Calculated properties

Zr$_{10}$Al$_{3}$Sb$_{3}$ (zirconium aluminum antimonide) in P$\bar{6}$2m, hexagonal was studied in r2SCAN, where its electrons per atom (filled shells, Sb 5p) equals 3.5 and its band centre from the Fermi level (filled shells, Sb 5p) equals -3.73 eV.